## tungsten monoboride (P2<sub>1</sub>/m)
r²SCAN+rVV10 results
volume of the conventional unit cell (4 atoms): 41.17 Å³

## Ga1 Ge5 Mn6 Sc1 (P-6m2)
r2SCAN results
volume of the conventional unit cell: 186.0 Å³
number of atoms in the cell: 13
volume per atom: 14.31 Å³

## MnSiAl (P42/mmc)
AM05 results
volume of the conventional unit cell (6 atoms): 84.69 Å³
volume per atom: 14.12 Å³

## Cd1 Na1 Sb1 (Pnma)
PBEsol results
volume of the conventional unit cell (12 atoms): 315.9 Å³
volume per atom: 26.32 Å³

## Ga1 La1 N2 (P2<sub>1</sub>/c)
r2SCAN results
volume of the conventional unit cell (16 atoms): 243.8 Å³
volume per atom: 15.24 Å³

## Br4 O1 Pb1 V1 (C2)
r²SCAN+U+rVV10 results
volume of the conventional unit cell (14 atoms): 348.0 Å³

## RbLuHfO4 (Pbcm)
HSEsol results
volume of the conventional unit cell: 497.8 Å³
number of formula units Z: 4

## I6 Ta1 V1 (Fdd2)
r2SCAN results
volume of the conventional unit cell (64 atoms): 2593 Å³

## Ag1 Ca2 Rh1 (P4/mmm)
r2SCAN results
volume of the conventional unit cell (Z = 1): 88.68 Å³
volume per atom: 22.17 Å³

## VWGe2Si2 (P4/mmm)
r2SCAN results
volume of the conventional unit cell (6 atoms): 83.18 Å³

## NaSe (P63/mmc)
r2SCAN results
volume of the conventional unit cell (8 atoms): 201.7 Å³

## Pd1 Rh1 Zn2 (P4/mmm)
r2SCAN results
volume of the conventional unit cell (4 atoms): 54.16 Å³

## C5 Mo2 V2 W1 (R-3m)
rev-vdW-DF2 results
volume of the conventional unit cell (hexagonal axes, Z = 3): 296.1 Å³

## Hg4Se3S (P-43m)
r2SCAN results
volume of the conventional unit cell (8 atoms): 230.3 Å³
volume per atom: 28.78 Å³

## Nb2V3Fe (R-3m)
PBEsol results
volume of the conventional unit cell (hexagonal axes): 255.6 Å³
number of formula units Z: 3

## C2 Ca1 Hg1 O6 (R-3)
r2SCAN results
volume of the conventional unit cell (hexagonal axes): 368.1 Å³
number of atoms in the cell: 30

## Pb2 S1 Se1 (P4/nmm)
r²SCAN+rVV10 results
volume of the conventional unit cell (8 atoms): 219.9 Å³

## Al1 Cd2 In1 O5 (P6<sub>3</sub>/mmc)
PBEsol results
volume of the conventional unit cell: 235.0 Å³
number of formula units Z: 2

## B1 Re3 (Cmcm)
PET-OMat-S (machine-learned potential) results
volume of the conventional unit cell (16 atoms): 201.4 Å³

## Ti2InTe4 (P2/m)
MACE-MPA-0 (machine-learned potential) results
volume of the conventional unit cell (Z = 1): 217.9 Å³

## romarchite (stannous oxide)
rev-vdW-DF2 results
volume of the conventional unit cell: 71.67 Å³
number of atoms in the cell: 4

## Rb1 S2 Y1 (R3m)
HSE06 results
volume of the conventional unit cell (hexagonal axes): 329.4 Å³
number of atoms in the cell: 12

## orthorhombic nickel germanide
PBE results
volume of the conventional unit cell (Z = 4): 109.8 Å³
volume per atom: 13.73 Å³

## Al1 Ga4 In3 Sb8 (R3m)
LDA results
volume of the conventional unit cell (hexagonal axes): 1437 Å³
number of atoms in the cell: 48

## Cu1 Ge2 S1 Se2 (Imm2)
MACE-MPA-0 (machine-learned potential) results
volume of the conventional unit cell: 237.1 Å³
number of atoms in the cell: 12

## Ca2AuPd (P4/mmm)
r2SCAN results
volume of the conventional unit cell: 90.59 Å³
number of formula units Z: 1

## PZT 50/50 (P4mm)
LDA results
volume of the conventional unit cell: 130.0 Å³
number of atoms in the cell: 10
volume per atom: 13.00 Å³

## tetragonal lead(II,IV) oxide
r2SCAN results
volume of the conventional unit cell (28 atoms): 525.5 Å³
volume per atom: 18.77 Å³

## F6 Ni1 Zr1 (Fm-3m)
PET-OMat-S (machine-learned potential) results
volume of the conventional unit cell: 527.3 Å³
number of formula units Z: 4

## Y5As2O10(N3) (C2/m)
r²SCAN+rVV10 results
volume of the conventional unit cell: 530.0 Å³
number of atoms in the cell: 40
volume per atom: 13.25 Å³

## Au2 Mg2 Pd3 (C2/m)
r2SCAN results
volume of the conventional unit cell: 225.4 Å³
number of formula units Z: 2

## Pt2B (Pnnm)
PET-OMAD-S (machine-learned potential) results
volume of the conventional unit cell: 77.10 Å³
number of formula units Z: 2